First-principles data

DFT (PBEsol) predicts that PtV2Si2 (Immm) has a unit cell volume of 135.8 Å³ and a number of formula units Z of 2.

r2SCAN meta-GGA gives Ga2Fe2Ge3 (C2/m) a unit cell volume (140 atoms) of 2499 Å³.

r2SCAN meta-GGA gives Nb3CsO8 (Cmcm) a unit cell volume (Z = 4) of 788.6 Å³.

vdW-DF3-opt1 gives Zr2WAl2 (P4/mbm) a unit cell volume of 181.9 Å³ and a number of formula units Z of 2.

DFT (PBEsol) gives AlCuTe2 (I-42d) a unit cell volume of 429.8 Å³, a number of atoms in the cell of 16 and a volume per atom of 26.86 Å³.

r2SCAN meta-GGA predicts that Bi3Na2Te6 (R-3m) has a unit cell volume (hexagonal axes) of 1110 Å³, a number of formula units Z of 3 and a volume per atom of 33.63 Å³.

r2SCAN meta-GGA gives ScBO (P-3m1) a unit cell volume of 73.92 Å³ and a number of formula units Z of 2.

DFT (PBEsol) predicts that Ge4SnTe5 (Immm) has a unit cell volume of 535.9 Å³ and a number of formula units Z of 2.

PET-OMAD-S (machine-learned potential) predicts that Rh6CaBaGe4 (P6/mmm) has a unit cell volume (12 atoms) of 208.1 Å³ and a volume per atom of 17.34 Å³.

HSE06 hybrid DFT predicts that MgPt3O6 (Cmmm) has a unit cell volume (20 atoms) of 221.0 Å³ and a volume per atom of 11.05 Å³.

DFT (PBEsol) gives Ti2NiPt (P4mm) a unit cell volume (Z = 1) of 57.57 Å³.

PBE+D3(BJ) predicts that AlIn2P3 (I-4m2) has a unit cell volume (12 atoms) of 287.2 Å³.

DFT (PBEsol) predicts that InCuIrHf (F-43m) has a unit cell volume of 262.2 Å³, a number of atoms in the cell of 16 and a volume per atom of 16.39 Å³.

r2SCAN meta-GGA predicts that GeSe2 (P4_12_12) has a unit cell volume of 334.6 Å³ and a number of formula units Z of 4.

r2SCAN meta-GGA gives In3PtRh2Mg3 (P-62m) a unit cell volume of 159.1 Å³, a number of formula units Z of 1 and a volume per atom of 17.68 Å³.

MS-B86bl gives FeZrCa2O6 (Fm-3m) (remark: doubtful) a unit cell volume (Z = 4) of 480.5 Å³.

DFT (PBEsol) predicts that ScLaMgO4 (Aem2) has a unit cell volume (28 atoms) of 349.4 Å³.

PET-OMat-S (machine-learned potential) predicts that ScB2P3 (Cmcm) has a unit cell volume (24 atoms) of 342.8 Å³.

r2SCAN+rVV10 gives Pa2Cs2S5 (Cmce) a unit cell volume of 982.8 Å³ and a number of formula units Z of 4.

MACE-MPA-0 (machine-learned potential) predicts that MnIr3 (P4/mmm) (remark: not the ground state) has a unit cell volume (4 atoms) of 56.44 Å³.

r2SCAN meta-GGA predicts that AlRh4Mg3 (R-3m) has a unit cell volume (hexagonal axes, Z = 3) of 342.2 Å³.

DFT (PBEsol) gives TiScPbBaO6 (F-43m) a unit cell volume (40 atoms) of 523.4 Å³.

DFT (PBEsol) predicts that AgTa5 (P2/m) has a unit cell volume (6 atoms) of 104.8 Å³.

MACE-MPA-0 (machine-learned potential) gives PdBa2 (I4/mmm) a unit cell volume (Z = 2) of 248.8 Å³.

r2SCAN meta-GGA gives InAuS2 (R-3m) a unit cell volume (hexagonal axes, Z = 3) of 286.0 Å³ and a volume per atom of 23.83 Å³.

r2SCAN meta-GGA gives Be4RuSi (F-43m) a unit cell volume of 214.6 Å³ and a number of formula units Z of 4.

WC predicts that CaGeN (P4/nmm) has a unit cell volume of 94.45 Å³ and a number of atoms in the cell of 6.

DFT (PBE) predicts that Si2GeSn (Pm) has a unit cell volume of 198.9 Å³, a number of formula units Z of 2 and a volume per atom of 24.86 Å³.

r2SCAN meta-GGA predicts that Mo2YN5 (P2_1/c) has a unit cell volume (32 atoms) of 451.8 Å³.

PET-OMat-S (machine-learned potential) gives Fe3NiB2 (Fmm2) a unit cell volume (Z = 4) of 215.9 Å³.

r2SCAN+rVV10 gives SnAuTl2I6 (R3) a unit cell volume (hexagonal axes, Z = 3) of 1171 Å³.

DFT (PBEsol) predicts that Be2HgZnTeSe3 (Cm) has a unit cell volume of 717.1 Å³ and a number of formula units Z of 4.